Simulation summary

r2SCAN+rVV10 run on KCd4As3 in R-3m finished: CIE L* = 64, a* (CIELAB colour) = 6, CIELAB b* = -8, metric chroma C*ab = 10
r²SCAN run on tetragonal Ag2NbHfGe4 in #99 finished: CIE L* = 81, a* (CIELAB colour) = 0.00, CIELAB b* = 4, metric chroma C*ab = 4
r²SCAN run on rhombohedral Al7Ag2YCa2 in #166 finished: CIE L* = 81, a* (CIELAB colour) = -1, CIELAB b* = -3, metric chroma C*ab = 3
r2SCAN+rVV10 run on orthorhombic Bi3In8Ba3 in #71 finished: CIE L* = 83, a* (CIELAB colour) = 0.00, CIELAB b* = 2, metric chroma C*ab = 2